Simulation summary

When CsKCa2Bi2 (P4mm, no. 99) is calculated with r2SCAN+rVV10, the energy offset between the first and second valence bands is 0.00 eV.
We ran r2SCAN+rVV10 on Cs2GaAlSe4 (C2) and found that its energy offset between the first and second valence bands is 0.25 eV.
When Pd(SeO3)2 (P21/c) is calculated with DFT (r2SCAN), the energy offset between the first and second valence bands is 0.13 eV.
When Pb4CdTe5 (I4/mmm) is calculated with r2SCAN+rVV10, the energy offset between the first and second valence bands is 0.06 eV.
We ran r2SCAN+rVV10 on PbAtBr2 (C2/m, no. 12) and found that its energy offset between the first and second valence bands is 0.50 eV.
We ran r2SCAN+rVV10 on C8H9NO9Zn (P-1) and found that its energy offset between the first and second valence bands is 0.00 eV.
We ran r2SCAN+rVV10 on Hg(SeH)Br (Cm, no. 8) and found that its energy offset between the first and second valence bands is 0.31 eV.
We ran r2SCAN+rVV10 on Ag2SnSiTe4 (Fmm2) and found that its energy offset between the first and second valence bands is 0.19 eV.
When Rb2ZnSnCl6 (P1) is calculated with r2SCAN+rVV10, the energy offset between the first and second valence bands is 1.25 eV.
When CsK3As2O5 (Cm) is calculated with DFT (r2SCAN), the energy offset between the first and second valence bands is 0.57 eV.
When CsBiHg2S4 (I222, no. 23) is calculated with r2SCAN+rVV10, the energy offset between the first and second valence bands is 0.72 eV.
We ran DFT (r2SCAN) on defect chalcopyrite HgAl2Se4 and found that its energy offset between the first and second valence bands is 0.00 eV.
When rock-salt CsCl (Fm-3m) is calculated with r2SCAN+rVV10, the energy offset between the first and second valence bands is 0.00 eV.
We ran DFT (r2SCAN) on ZnGeO3 (Pnma) and found that its energy offset between the first and second valence bands is 0.00 eV.
We ran DFT (r2SCAN) on Bi2O(SO4)2 (P-1, no. 2) and found that its energy offset between the first and second valence bands is 0.00 eV.
We ran r2SCAN+rVV10 on C21H14N2O2 (P-1, no. 2) and found that its energy offset between the first and second valence bands is 0.08 eV.
When CuScS2 (Pnma, no. 62) is calculated with DFT (r2SCAN), the energy offset between the first and second valence bands is 0.00 eV.
We ran r2SCAN+rVV10 on Rb4AuI2Br (P2/m, no. 10) and found that its energy offset between the first and second valence bands is 0.30 eV.
We ran r2SCAN+rVV10 on TlAc2PaS6 (R3, no. 146) and found that its energy offset between the first and second valence bands is 0.88 eV.
When tetragonal SrZrO3 (I4/mcm) is calculated with DFT (r2SCAN), the energy offset between the first and second valence bands is 0.00 eV.
When Cs2OsO5 (Fmm2, no. 42) is calculated with r2SCAN+rVV10, the energy offset between the first and second valence bands is 0.44 eV.
We ran r2SCAN+rVV10 on Cs3Bi2ScS6 (C2/m, no. 12) and found that its energy offset between the first and second valence bands is 0.31 eV.
When BaTm6Ge7O24 (P2_1/m, no. 11) is calculated with DFT (r2SCAN), the energy offset between the first and second valence bands is 0.00 eV.
We ran r2SCAN+rVV10 on C6H10ClNO (C2/c, no. 15) and found that its energy offset between the first and second valence bands is 0.00 eV.
We ran DFT (r2SCAN) on DyPtF7 (P21/c) and found that its energy offset between the first and second valence bands is 0.00 eV.
When BaPdMoO6 (P312, no. 149) is calculated with DFT (r2SCAN), the energy offset between the first and second valence bands is 0.41 eV.
We ran r2SCAN+rVV10 on Ba2PtSe (P4/mmm) and found that its energy offset between the first and second valence bands is 0.28 eV.
We ran r2SCAN+rVV10 on Cs2Rb4BiSb (P-6m2, no. 187) and found that its energy offset between the first and second valence bands is 0.04 eV.
When BiAlO3 (R3m) is calculated with DFT (r2SCAN), the energy offset between the first and second valence bands is 0.27 eV.
We ran DFT (r2SCAN) on Ba2Ti7O16 (R-3) and found that its energy offset between the first and second valence bands is 0.00 eV.
We ran r2SCAN+rVV10 on Nd3Au3Sb4 (I-43d) and found that its energy offset between the first and second valence bands is 0.00 eV.
When potassium lithium tungstate (KLiWO4) (Cc, no. 9) is calculated with DFT (r2SCAN), the energy offset between the first and second valence bands is 0.01 eV.